Simulation summary

Compound, Symmetry, Functional, Result
HgZn3S2Se2, "Cmm2, no. 35", HSE06, unit cell volume (16 atoms) 366.9 Å³
CuPt-type InAlP2, -, PET-OMat-S+D3(BJ) (machine-learned potential), unit cell volume (hexagonal axes) 273.1 Å³; number of formula units Z 3; volume per atom 22.76 Å³
Sr4BaS5, "I4/mmm, no. 139", LDA, cell volume V (20 atoms) 537.0 Å³
stannite CuZn2GaS4, -, TM, unit cell volume 302.8 Å³; number of atoms in the cell 16
TiTaCu2, "Pmmm, no. 47", r²SCAN, cell volume V (4 atoms) 57.61 Å³; volume per atom 14.40 Å³
Nb2CN, P4/mmm, GGA-PBEsol, unit cell volume 42.97 Å³; number of atoms in the cell 4; volume per atom 10.74 Å³
V2Pt3Zn, "P4/mmm, no. 123", HSE06, volume of the unit cell (6 atoms) 83.78 Å³
TmPt3, Pm-3m, r2SCAN+D4, cell volume 66.16 Å³; number of atoms in the cell 4; volume per atom 16.54 Å³
SrGdSi4N7, "P63mc, no. 186", r²SCAN, cell volume (Z = 2) 312.5 Å³; volume per atom 12.02 Å³
hauerite (MnS2), -, vdW-DF-cx, unit cell volume (12 atoms) 163.6 Å³; volume per atom 13.63 Å³
K2PdS2, "Immm, no. 71", r²SCAN, unit cell volume 241.9 Å³; number of formula units Z 2
NbCoCuIn, "F-43m, no. 216", r²SCAN, cell volume V 237.1 Å³; number of formula units Z 4; volume per atom 14.82 Å³
Cs2NiTcO6, "P-1, no. 2", r2SCAN+U, unit cell volume 414.8 Å³; number of formula units Z 2; volume per atom 20.74 Å³
KNaCoO3, C2/c, r2SCAN+U, unit cell volume 319.2 Å³; number of atoms in the cell 24
HfTi2TaN4, "P3m1, no. 156", GGA-PBE, cell volume V (16 atoms) 167.5 Å³
K4MgTe3O12, Im-3m, r²SCAN, unit cell volume (Z = 2) 500.8 Å³
K2MnU2Te6, "C2/m, no. 12", r2SCAN+rVV10, unit cell volume (22 atoms) 806.5 Å³
Pb3Cd3SSe5, P3m1, PET-OMat-S (machine-learned potential), cell volume V 314.8 Å³; number of atoms in the cell 12
Ra4Te3, "R-3m, no. 166", r²SCAN, "conventional cell volume (hexagonal axes, 21 atoms) 1135 Å³"
Heusler MgNi2In, -, GGA-PBE, unit cell volume 236.6 Å³; number of atoms in the cell 16
Nb3Ge5, "P-4n2, no. 118", r²SCAN, unit-cell volume (Z = 4) 566.1 Å³; volume per atom 17.69 Å³
C6H2B2Cl2O4, "P-1, no. 2", HSE06+D3, volume of the conventional unit cell 216.2 Å³; number of formula units Z 1
RbK2PuBr6, "P21/c, no. 14", r2SCAN+U, unit-cell volume (20 atoms) 771.2 Å³
Co3Ag3Sn2, "Pmm2, no. 25", GGA-PBE, cell volume V (8 atoms) 131.3 Å³; volume per atom 16.41 Å³
KCuSnTe2, Pnma, r2SCAN+rVV10, unit cell volume 633.2 Å³; number of atoms in the cell 20
alpha-GeTe, -, r2SCAN+rVV10, unit-cell volume (hexagonal axes) 163.3 Å³; number of atoms in the cell 6
Ti4Al2Sn5Ge, "Cm, no. 8", PET-OMat-S (machine-learned potential), unit cell volume 468.1 Å³; number of formula units Z 2
MgZnGe2P4, "I-4, no. 82", PET-OMat-S (machine-learned potential), cell volume 344.5 Å³; number of formula units Z 2
CaMgY2O8, Cm, GGA-PBEsol, unit cell volume 302.4 Å³; number of formula units Z 2; volume per atom 12.60 Å³
Pd3Cu2, "R-3m, no. 166", HSE06, volume of the conventional unit cell (hexagonal axes) 208.2 Å³; number of formula units Z 3
Na3LuO3, "Pm-3m, no. 221", OFR2, volume of the conventional unit cell 95.45 Å³; number of atoms in the cell 7; volume per atom 13.64 Å³
Zr2Co2Ge2C, "C2/m, no. 12", r²SCAN, unit cell volume 199.9 Å³; number of formula units Z 2